Computed values

Formula, Space group, System, Theory, Remark, Result
PdSi on ZnO(10-10), -, -, r2SCAN with HSE06 band edges, this method failed its lab check, n-type SBH -0.06 eV; p-type SBH 2.55 eV
OsCaSi, "P4/nmm, no. 129", -, DFT (r2SCAN), -, ρ × λ (worst axis) 116 ×10⁻¹⁶ Ω m²
V2Ba3Se3S4, "P6_3, no. 173", -, r2SCAN+rVV10, -, elastic constant C11 52.1 GPa; elastic constant C12 27.5 GPa; elastic constant C13 25.8 GPa; elastic constant C33 62.5 GPa; elastic constant C44 20.1 GPa
ZnAuNi, "P2_1/m, no. 11", -, DFT (r2SCAN), -, Bader volume averaged over Ni sites 11.3 Å^3; Bader volume averaged over Au sites 18.9 Å^3; Bader volume averaged over Zn sites 11.3 Å^3
Hf3InC2, P63/mmc, -, DFT (r2SCAN), -, ρ × λ (worst axis) 112 ×10⁻¹⁶ Ω m²
ordered SrZr0.5Ti0.5O3, "I4/m, no. 87", -, DFT (r2SCAN), -, valence-band separation E_v1 − E_v2 0.00 eV
SnHgEuS4, "Ama2, no. 40", -, PBEsol+U, signs depend on the cell's orientation, piezoelectric constant d15 -3.1 pC/N; piezoelectric constant d24 -9.5 pC/N; piezoelectric constant d31 2.6 pC/N; piezoelectric constant d32 -7.8 pC/N; piezoelectric constant d33 0.5 pC/N
SnAu2Sr, "P6_3/mmc, no. 194", -, DFT (r2SCAN), -, formation energy -0.6 eV per atom
Ra2CdO2Cl2, C2/m, -, r2SCAN+rVV10, -, m_e* (DOS) 0.38 m₀; effective density of states for electrons at room temperature 5.9e+18 cm^-3; energy of the next conduction band above the lowest one 1.61 eV; effective mass (holes) 4.7 m₀; density of states effective mass of holes 9.8 m₀; effective density of states in the valence band at room temperature 7.8e+20 cm^-3
Ni3Sn4, C2/m, +1.2% shear strain between [010] and [100], PET-OMat-S (machine-learned potential), -, strain energy per atom 0.341 meV/atom; shear stress 0.498 GPa
Sn3CdCs2Se8, "P2_12_12_1, no. 19", tin-on-cadmium antisite, r2SCAN+rVV10 with HSE06 band edges, -, no. of unpaired e⁻ (charge +2) 0.00; no. of unpaired e⁻ (charge +1) 1; no. of unpaired e⁻ (charge 0) 0.00
LuLaO3, "P-6m2, no. 187", -, PET-MAD-S 1.6 (machine-learned potential), -, "lowest zone-centre optic mode frequency (negative when imaginary) 86.50 1/cm; average κ_L at room temperature 11.04 W/(m K); κ_L (⊥ c, 300 K) 9.095 W/(m K); lattice thermal conductivity parallel to c (300 K) 14.95 W/(m K); κ_l,avg (300 K, no isotope scattering) 11.05 W/(m K)"
AuTlI2Br6, "P-1, no. 2", -, r2SCAN+rVV10, -, minimum gold–bromine bond distance d_min 2.45 angstrom; minimum iodine–bromine bond distance d_min 2.62 angstrom; minimum thallium–bromine bond distance d_min 3.33 angstrom
OsNiF6, "R-3, no. 148", -, hybrid DFT (HSE06), -, largest magnitude of the magnetisation integrated over one Ni-centred atomic sphere 1.75 μ_B; largest magnitude of the magnetisation integrated over one Os-centred atomic sphere 1.05 μ_B
Al2In3N3Sb2, "R3m, no. 160", -, hybrid DFT (HSE06), -, density of states within about 0.2 eV of the Fermi energy 0.149 states/eV per atom
NiNbO4, I41md, -, r2SCAN+U and HSE06, -, elastic constant C11 350 GPa; elastic constant C12 25.2 GPa; elastic constant C13 137 GPa; elastic constant C33 380 GPa; elastic constant C44 95.1 GPa; elastic constant C66 33.9 GPa
CaZn2Ga3, P6/mmm, -, DFT (r2SCAN), -, average imaginary part of the interband relative permittivity (800–2500 nm) 40
AgTi2, "I4/mmm, no. 139", -1.5% uniaxial deformation along [001], DFT (r2SCAN), -, lowest zone-centre optic mode frequency (negative when imaginary) 133.4 1/cm
RuRbCsO4, "P2_1/m, no. 11", -, hybrid DFT (HSE06), -, "calculated smallest direct band-gap energy E_g,dir 2.74 eV"
Ir2Zr5, "C2/c, no. 15", -, DFT (r2SCAN), -, imaginary part of the interband dielectric function at 0.5 eV 78; imaginary part of the interband dielectric function at 0.75 eV 54; imaginary part of the interband dielectric function at 1 eV 42; imaginary part of the interband dielectric function at 1.25 eV 37; imaginary part of the interband dielectric function at 1.5 eV 31; imaginary part of the interband dielectric function at 2 eV 21
ε-V4Ag2O11, "C2/m, no. 12", 300 K, DFT (r2SCAN), -, frequency at 50% cumulative lattice thermal conductivity 104 1/cm; frequency at 90% cumulative lattice thermal conductivity 518 1/cm
ordered In0.5Al0.5I2, "P2_1/m, no. 11", "neutral indium self-interstitial, 24 atoms per supercell", hybrid DFT (HSE06), -, calculated widest band gap in the vicinity of the Fermi level 2.403 eV; calculated energy of the lowest unoccupied state relative to the highest occupied state 0.000 eV
Mo4WV4, "I4/mmm, no. 139", -, DFT (r2SCAN), -, ρ × λ (worst axis) 8.00 ×10⁻¹⁶ Ω m²
K2SeI6, "I4/m, no. 87", -, r2SCAN+rVV10, -, V_zz(K) -0.66 ×10²¹ V/m²; (V_xx − V_yy)/V_zz at the K site 0.00; abs(C_Q) for K 0.967 MHz; highest nuclear quadrupole resonance frequency of potassium 0.484 MHz; V_zz(Se) 3.52 ×10²¹ V/m²; (V_xx − V_yy)/V_zz at the Se site 0.00
RuTi3, "Fm-3m, no. 225", under 5 GPa pressure, SCAN, -, calculated bandgap 0.0 eV
PuYRb2O6, "Fm-3m, no. 225", -, DFT (r2SCAN), -, calculated bandgap 2.1 eV
BeLiP, "P4/nmm, no. 129", ytterbium incorporated on the lithium sublattice, r2SCAN with HSE06 band edges, -, E(2+/+) - E_VBM 0.07 eV; E_CBM - E(2+/+) 1.70 eV; E(+/0) - E_VBM 1.75 eV; E_CBM - E(+/0) 0.02 eV
TlHf3N, "Cmcm, no. 63", spin-orbit: if heavy, "Ziman's formula (on r2SCAN's electron-phonon coupling, with PBEsol's spin-orbit correction)", -, "d ln ρ_e-ph/dT at room temperature (r2SCAN, SOC-corrected where applicable) 0.364 % per K"
MoAg2CsCl8, "P-1, no. 2", -, r2SCAN+U+rVV10, -, V_zz(Cs) -5.19 ×10²¹ V/m²; (V_xx − V_yy)/V_zz at the Cs site 0.76; abs(C_Q) for Cs 0.430 MHz; highest nuclear quadrupole resonance frequency of cesium 0.087 MHz; V_zz(Ag) -2.26 ×10²¹ V/m²; (V_xx − V_yy)/V_zz at the Ag site 0.66
UNa2GeTe4, "P2/m, no. 10", -, r2SCAN+rVV10, -, Bader volume averaged over Na sites 10.2 Å^3; Bader volume averaged over U sites 22.8 Å^3; Bader volume averaged over Ge sites 20.4 Å^3; Bader volume averaged over Te sites 45.4 Å^3
ZrIrSiB metallic glass (atomic ratio Zr:Ir:Si:B = 56:14:5:25), -, -, DFT (r2SCAN), a learned potential made the glass, phonon heat capacity C_v(100 K) in the harmonic approximation 0.160 J/g·K; phonon heat capacity C_v(150 K) in the harmonic approximation 0.206 J/g·K; phonon heat capacity C_v(200 K) in the harmonic approximation 0.233 J/g·K; phonon heat capacity C_v(250 K) in the harmonic approximation 0.252 J/g·K; phonon heat capacity C_v(300 K) in the harmonic approximation 0.264 J/g·K; phonon heat capacity C_v(400 K) in the harmonic approximation 0.279 J/g·K
Co2Mg3Sc4, "P2/m, no. 10", -, DFT (r2SCAN), -, Co–Co nearest-neighbor distance 2.33 angstrom; minimum scandium–cobalt bond distance d_min 2.52 angstrom; minimum magnesium–cobalt bond distance d_min 2.97 angstrom